Simulation summary

Compound, Space group, Case, Functional, Remark, Result, expt.
WMoN2, Pmma, +1% uniaxial strain along [010], r²SCAN, -, "near-Fermi-level density of states (DOS, window half-width ≈ 0.2 eV) 0.406 states/eV per atom; strain energy 1.556 meV/atom; uniaxial stress (tension positive) 5.089 GPa", -
LiCoN, Pnma, -, r²SCAN, -, formation energy -0.13 eV atom⁻¹, -
Fe4Pt, R-3m, -, r²SCAN, -, mean atomic volume 12.7 Å3/atom, -
Pt4S3Se4Te, P3m1, -, vdW-DF, -, "near-Fermi-level density of states (DOS, window half-width ≈ 0.4 eV) 0.561 states/eV per atom", -
Ca3Lu(BO3)3, Ama2, -, "G0W0 from r2SCAN, before the exciton", -, "calculated Eg (G0W0, no excitonic correction) 7.03 eV", -
Ca2ScO3, C2/m, -, r²SCAN, -, intermediate principal plasma energy normalized to the largest 1; average interband ε2 from 800 to 2500 nm 1.0; ⟨σ_abs⟩/V over the 700–1350 nm band for a small sphere in H₂O 45.8 μm² per μm³; ⟨σ_abs⟩/V over the 400–700 nm band for a small sphere in H₂O 21.2 μm² per μm³, -
MnNi3N, Pmmm, -, r2SCAN+rVV10, -, formation energy -0.08 eV atom⁻¹, -
CdCl2 (cadmium(II) chloride), Pnnm, temperature: 800, "PET-MAD, by heating in classical dynamics", -, temperature of the first symmetry change of the time-averaged structure in molecular dynamics with a universal interatomic potential 650 K, -
rock-salt tantalum monocarbide, -, (001) plane strained biaxially by -0.8%, GGA-PBEsol, without LO-TO splitting, ω_max(Γ) 591 cm-1, -
BaHg2Bi, Fm-3m, -, r2SCAN+rVV10, -, solar-weighted absorptance of a planar surface 41 %; quasi-static Q_LSPR (−ε1/ε2) at 555 nm 0.09; reflectivity at 555 nm 55 %; daylight transmittance at a film thickness of 10 nm 21 %; reflectivity difference ΔR between polarisations at λ = 555 nm 0 points; intermediate principal plasma energy normalized to the largest 1, -
KTi3Bi3Te, Fmmm, -, r²SCAN, -, formation energy -0.47 eV atom⁻¹, -
α-diantimony trioxide, -, -, r²SCAN, -, formation energy -1.41 eV atom⁻¹, "formation enthalpy -721 kJ/mol, or -1.49 eV/atom (β, cubic)"
Lu2BiThO4, P4/mmm, -, r2SCAN+rVV10, -, minimum ħω_p over polarizations 0.10 eV; solar-weighted absorptance of a planar surface 54 %; quasi-static Q_LSPR (−ε1/ε2) at 633 nm 0.00; reflectivity at 633 nm 43 %, -
BiBr (bismuth monobromide), Pnma, -, r2SCAN+rVV10, -, formation energy -0.46 eV atom⁻¹, -
TiH2, -, "(111) film, about 8 Å thick, with I for the outermost H", GGA-PBEsol, -, calculated band gap 0.00 eV, -
SrCa, Pm-3m, -, r²SCAN, the magnetic order is undecided, largest atomic magnetic moment 0.08 μ_B; magnetization 0.04 T; magnitude of the spin polarisation P at the Fermi energy 40 %; energy gain of the FM state over the most stable alternative spin configuration 2 meV per magnetic atom, -